Calculated properties

## cubic Ti3Al2O in P4_132, No. 213
r²SCAN results
nearest neighbours (Ti–O): 2.15 Å
nearest neighbours (Al–Al): 2.54 Å

## cubic Pd3TlH in Pm-3m, No. 221
r²SCAN results
nearest neighbours (Pd–H): 2.05 Å
nearest neighbours (Pd–Tl): 2.89 Å

## rhombohedral TiW7 in R-3m, No. 166
r²SCAN results
nearest neighbours (W–W): 2.71 Å
nearest neighbours (Ti–W): 2.74 Å

## tetragonal VPt6In in P4/mmm, No. 123
r²SCAN results
nearest neighbours (Pt–Pt): 2.73 Å
nearest neighbours (V–Pt): 2.73 Å
nearest neighbours (Pt–In): 2.79 Å